| compound | symmetry | system | functional | remark | surface energy [J m⁻²] |
|---|---|---|---|---|---|
| HfAuIn | Cmcm | (001) surface, 6.8 Å film | rev-vdW-DF2 | doubtful: it includes the strain energy of another functional's geometry | 1.43 |
| Y₂RhPd intermetallic | Fm-3m | (110) slab, 7.3 Å film | r²SCAN+SOC | doubtful: it includes the strain energy of another functional's geometry | 1.25 |
| In₂GeTe | I-42d | (110) slab | r²SCAN+rVV10 | - | 0.56 |
| gallium titanium nitride GaTi₈N₄ | I4/m | (210) slab | r2SCAN | - | 2.23 |
| strontium tantalum oxide SrTa₄O₁₁ | P6₃22 | (11-22) slab | r2SCAN | - | 1.27 |
| yttrium thorium silicide YTh₂Si₂ | P4/mbm | (221) slab | r2SCAN | - | 1.43 |
| SnGe7B24 | Cm | (011) surface | r2SCAN | - | 2.03 |
| Ag2HgGeSe2S2 | C2 | (110) surface | r2SCAN | - | 0.29 |
| KNa2Sb | Fm-3m | (111) surface | r²SCAN+rVV10 | may be polar | 0.55 |
| AlBrF₄ | P2₁/c | (210) slab | r2SCAN | - | 0.43 |
| Cs₃BAs₂ | C2/c | (021) slab | r²SCAN+rVV10 | - | 0.31 |
| zirconium rhenium silicide ZrReSi | P-62m | (20-21) slab | r2SCAN | - | 2.74 |
| Ti₂Cr₂C₃N | R-3m | (11-20) slab, 7.3 Å film | r²SCAN+rVV10 | - | 3.20 |
| titanium niobium aluminum carbide TiNb₂AlC₂ | P6₃/mmc | (10-10) slab | r2SCAN | - | 2.16 |
| strontium nickel phosphide Sr₂Ni₈P | Amm2 | (010) slab | r2SCAN | - | 1.29 |
| potassium palladium oxide K₃Pd₂O₄ | Cmcm | (110) slab | r2SCAN | - | 0.42 |
| manganese germanide Mn₂Ge | I4/mmm | (001) slab, 6.1 Å film | HSE06 | doubtful: it includes the strain energy of another functional's geometry | 1.14 |
| sodium gallium germanide Na₂Ga₇Ge | P-4m2 | (112) slab | r2SCAN | - | 0.55 |
| alpha-PdBi₂ | C2/m | (100) slab, top layer Bi, then Bi and Pd | r2SCAN | - | 0.31 |
| lead gallium oxide PbGa₂O₄ | Ama2 | (100) slab | r2SCAN | - | 0.84 |
| VNi9In2 | P4/mmm | (113) surface | r2SCAN | - | 1.72 |
| sodium lithium beryllium fluoride NaLiBeF₄ | I-4 | (001) slab, another cut | r2SCAN | may be polar | 1.25 |
| Ta4AlSi | I422 | (100) surface, 12.4 Å film | WC | doubtful: it includes the strain energy of another functional's geometry | 3.01 |
| CaNiCoF6 | P42nm | (110) surface, ending in 2 F over F | r²SCAN+U | - | 0.61 |
| rhodium zinc germanide Rh₂ZnGe | P4/mmm | (110) slab, 8.5 Å film | PBEsol | - | 1.39 |
| titanium tungsten carbide Ti₃WC₄ | R-3m | (01-18) slab | r2SCAN | - | 1.60 |
| CrVO4-type ferric orthophosphate | - | (112) slab, top layer O, then O, O and PO | r²SCAN+U | - | 0.59 |
| pyrite-type MgTe2 | Pa-3 | (100) surface, ending in Te over Mg | r²SCAN+rVV10 | - | 0.42 |
| ErNiGeSi₂ | Cmmm | (101) slab, no spin | r2SCAN | - | 1.44 |
| ScAgInSn intermetallic | Pmmm | (111) slab, top layer ScAgInSn, then ScAgInSn | r2SCAN | - | 0.85 |
| TiPd₂ intermetallic | I4/mmm | (110) slab | r2SCAN | - | 1.64 |
| indium monobismuthide | P4/mmm | (112) slab | PBEsol | perhaps lowered by a distortion | 0.38 |